Zn4Sc3Ge4 (No. 12) by DFT (r2SCAN) -> average Sc Bader charge 1.51 e, average Zn Bader charge -0.09 e, average Ge Bader charge -1.04 e
Pb2CaAs2 (No. 166) by r²SCAN+rVV10 -> volume-normalised absorption cross-section of a small spherical particle in water over 400–700 nm 5.1 μm²/μm³, volume-normalised absorption cross-section of a small spherical particle in water over 700–1350 nm 1.4 μm²/μm³
ThReI (R-3m) by r²SCAN+rVV10 -> electronic density of states at the Fermi level N(EF) 0.52 per eV per atom
Y3ONS2 (No. 12) by DFT (r2SCAN) -> highest longitudinal-optic (LO) polar mode frequency 691 cm^-1
Sr3ScB3O9 (No. 148) by DFT (r2SCAN) -> wavenumber of the most intense infrared band 1196 cm^-1, IIR of the strongest band 3781 km/mol, total infrared absorption intensity 12958 km/mol, highest longitudinal-optic (LO) polar mode frequency 1350 cm^-1
ScCoNaCl6 (No. 163) by r²SCAN+U -> absolute value of the nuclear quadrupole coupling constant of cobalt 83.2 MHz, highest pure quadrupole resonance frequency of cobalt 17.8 MHz, electric field gradient Vzz at Sc 0.48 ×10²¹ V/m², ηQ(Sc) 0.00, absolute value of the nuclear quadrupole coupling constant of scandium 2.56 MHz, highest pure quadrupole resonance frequency of scandium 0.548 MHz
In2Ag4La3 (No. 12) by DFT (r2SCAN) -> electronic density of states at the Fermi level N(EF) 0.76 per eV per atom
Al2Pt3Rh (No. 26) by DFT (r2SCAN) -> electric field gradient Vzz at Rh -3.74 ×10²¹ V/m², ηQ(Rh) 0.59
Ba3BO3As (No. 194), carriers: holes by HSE06 with spin-orbit coupling where it matters, averaged at 300 K, over all directions -> HSE06 mean hole effective mass mh* 0.70 mₑ
PdCuF5 (No. 15) by r²SCAN+rVV10 -> spontaneous magnetization 0.27 T, spin polarisation at the Fermi level -100 %
La3MoO7 (P212121), (010) surface, ending in 2 O (out of 3 O) over half a plane of La2Mo2, O (out of 3 O), O, La4O6, O, 3 O and La2Mo2 by r²SCAN+U -> energy of occupied surface states above the valence band maximum 0.21 eV, E_CBM − ESS (lowest unoccupied surface state) 0.15 eV, mean in-plane tensile surface stress 0.4 N/m
Cd2Tl5Cl12 (No. 12) by r²SCAN+rVV10 -> DOS at EF with SOC 0.36 per eV per atom